Simulation summary

formula, space group, method, remark, total spin moment [μB per formula unit]
AlCuCo, P3m1, LDA, another spin order may be lower, 1.38